Simulation summary

Formula  Space group  Theory  Result
InSnSb  Cm  r²SCAN+rVV10  interband ε2 at 0.5 eV 109; interband ε2 at 0.75 eV 78; interband ε2 at 1 eV 69; interband ε2 at 1.25 eV 61; interband ε2 at 1.5 eV 47; interband ε2 at 2 eV 31
BaPdAl3  Cmcm  r2SCAN meta-GGA  interband ε2 at 3 eV 11; interband ε2 at 5 eV 5.2
MgIr2Cu  C2/m  r2SCAN meta-GGA  interband ε2 at 0.5 eV 40; interband ε2 at 0.75 eV 33; interband ε2 at 1 eV 35; interband ε2 at 1.25 eV 31; interband ε2 at 1.5 eV 30; interband ε2 at 2 eV 26
Sc4RuZnGa2  R-3m  r2SCAN meta-GGA  interband ε2 at 3 eV 17; interband ε2 at 5 eV 8.5